We ran MS1 on manganese aluminum (I41/amd) and found that its net moment is 2.89 μB per formula unit. When LiKTe (F-43m) is calculated with r2SCAN+rVV10, the net magnetic moment is 0.00 μB/formula unit. When Pt3NiW2 (P21/m) is calculated with DFT-r2SCAN, the total spin moment is 0.00 μB per formula unit. When TlSe-type GaInTe2 is calculated with DFT-r2SCAN, the magnetic moment per formula unit is 0.00 μB. When Zn2AgBO4 (Pmn21) is calculated with r2SCAN+rVV10, the magnetic moment is 0.00 μB per formula unit. We ran PBE+U on NiAg2GeO4 (Pc) (remark: another spin order may be lower) and found that its magnetic moment is 2.0 μB/formula unit. We ran r2SCAN+rVV10 on Sn2SbSe6 (P-31m) and found that its magnetic moment per formula unit is 0.00 μB. We ran DFT-PBEsol on Co4Cr (I4/m) (remark: doubtful) and found that its magnetic moment is 3.32 μB per formula unit. We ran DFT-HSE06 on Cu2NiCo2 (I4mm) (remark: doubtful: the cells may be in different spin or electronic states, so their differences needn't come from the stated change; another spin order may be lower) and found that its total spin moment is 4.45 μB/formula unit. We ran DFT-HSE06 on GaIn2Mg3As3Se3 (Pmn21) and found that its net magnetic moment is 0.00 μB per formula unit. When RuBa2O3 (Immm) is calculated with DFT-r2SCAN, the total spin moment is 0.00 μB per formula unit. When Mn11Na4O24 (C2/m) is calculated with r2SCAN+U (remark: the magnetic order is undecided), the net moment per formula unit is 33.00 μB. We ran DFT-PBEsol on Fe3MnNb2 (P63/mmc) (remark: the magnetic order is undecided) and found that its net moment is 0.99 μB per formula unit. When Be3Mn4Si3O12S (P-43n) is calculated with HSEsol (remark: in its own antiferromagnetic order), the total spin moment per formula unit is 0.00 μB. When Co4CuNi2Pt (P4mm) is calculated with PBEsol+SOC (remark: another spin order may be lower), the total magnetic moment per formula unit is 8.37 μB. When TcGa20Sc11O48 (F222) is calculated with DFT-r2SCAN (remark: the magnetic order is undecided), the net moment is 4.0 μB/formula unit. When Ce2Pt2Cd (P4/mbm) is calculated with DFT-r2SCAN, the total spin moment is 0.00 μB per formula unit. When ZrCe2BaN4 (Cmmm) is calculated with DFT-r2SCAN (remark: the magnetic order is undecided), the net magnetic moment is 1.43 μB/formula unit. We ran DFT-r2SCAN on Cu2LiAs2 (C2/m) and found that its net moment per formula unit is 0.00 μB. When monoclinic double perovskite CrSr2SbO6 (C2/m) is calculated with HISS (remark: other calculations of this phase find no net moment), the magnetic moment is 3.0 μB/formula unit. When Cu6Pt5PdNi2Co2 (P1) is calculated with DFT-r2SCAN (remark: another spin order may be lower), the total magnetic moment per formula unit is 6.33 μB. We ran r2SCAN+U on Mn4AgO8 (C2/m) and found that its total spin moment is 13.0 μB/formula unit. We ran DFT-PBE on MgH2P2O5 (Ama2) and found that its magnetic moment is 0.00 μB/formula unit. We ran DFT-HSE06 on Ni5Mg (Cmmm) and found that its total magnetic moment per formula unit is 3.41 μB.